{"compound": "Fe3Zn", "space_group": "P4/mmm", "method": "r2SCAN meta-GGA", "cell volume (Z = 1) [Å³]": 48.40, "volume per atom [Å³]": 12.10}